{"formula": "CdI2Sb2", "sg": "R-3m", "xc": "vdW-DF-cx", "magnetic moment [μB/formula unit]": 0.00}
{"formula": "Mn3MoPd12", "sg": "P4/mmm", "xc": "OFR2", "magnetic moment [μB/formula unit]": 13.87}
{"formula": "ClF11H24N12Zn12", "sg": "Cm", "xc": "DFT (r2SCAN)", "total spin moment [μB per formula unit]": 0.00}
{"formula": "CoCu4", "sg": "R-3m", "xc": "DFT (r2SCAN)", "magnetic moment [μB/formula unit]": 1.82}
{"formula": "Fe2STe", "sg": "P21/m", "xc": "DFT-LDA", "remark": "another spin order may be lower", "total magnetic moment [μB per formula unit]": 1.00}
{"formula": "F3LiMg", "sg": "R-3", "xc": "DFT (r2SCAN)", "total spin moment [μB per formula unit]": 0.00}
{"formula": "FeNa2O8S2", "sg": "P-1", "xc": "DFT (r2SCAN)", "total magnetic moment [μB per formula unit]": 0.00}
{"formula": "B2EuF2O3", "sg": "P31m", "xc": "DFT (r2SCAN)", "remark": "the magnetic order is undecided", "net moment [μB/formula unit]": 7.00}
{"formula": "YScFe10", "sg": "Pmmm", "xc": "DFT (r2SCAN)", "total magnetization per formula unit [μB]": 23.92}
{"formula": "AgAu11Cu10Pd2", "sg": "P4/mmm", "xc": "DFT (r2SCAN)", "total spin moment per formula unit [μB]": 0.00}
{"formula": "filled skutterudite EuFe4Sb12", "xc": "PBE+U", "remark": "other calculations of this phase find no net moment", "total spin moment [μB/formula unit]": 5.03}
{"formula": "WMoCr", "sg": "Amm2", "xc": "DFT (r2SCAN)", "total magnetic moment per formula unit [μB]": 0.00}
{"formula": "PbSSeSn", "sg": "P2_1/m", "xc": "r2SCAN+rVV10", "net magnetic moment [μB per formula unit]": 0.00}
{"formula": "VSi4C5", "sg": "Imm2", "xc": "DFT (PBEsol)", "remark": "another spin order may be lower", "magnetic moment [μB/formula unit]": 0.98}
{"formula": "La3NbS5", "sg": "P4/mmm", "xc": "r2SCAN+rVV10", "total spin moment per formula unit [μB]": 0.00}
{"formula": "Sc2PdPtBiSb", "sg": "I212121", "xc": "hybrid DFT (HSE06)", "total spin moment [μB/formula unit]": 0.00}
{"formula": "CrN7Ti3Zr3", "sg": "Cm", "xc": "DFT (r2SCAN)", "remark": "another spin order may be lower", "total magnetization per formula unit [μB]": 2.44}
{"formula": "BaIrSi", "sg": "P4/nmm", "xc": "DFT (r2SCAN)", "remark": "the magnetic order is undecided", "magnetic moment per formula unit [μB]": 0.3}
{"formula": "MoN8Ti7", "sg": "Fm-3m", "xc": "DFT (r2SCAN)", "net magnetic moment [μB/formula unit]": 0.00}
{"formula": "Au2LiP", "sg": "I4_1/amd", "xc": "r2SCAN+rVV10", "net moment per formula unit [μB]": 0.00}
{"formula": "α-MnS", "xc": "DFT (r2SCAN)", "remark": "not the ground state", "net moment [μB/formula unit]": 4.98}
{"formula": "NdAlGe", "sg": "I41md", "xc": "DFT (r2SCAN)", "remark": "4f moments left out", "net moment per formula unit [μB]": 0.00}
{"formula": "Ir3Si2Sr", "sg": "P6/mmm", "xc": "DFT (r2SCAN)", "magnetic moment [μB/formula unit]": 0.00}
{"formula": "BMg2MnN3", "sg": "P4/mmm", "xc": "DFT (r2SCAN)", "total magnetic moment per formula unit [μB]": 0.00}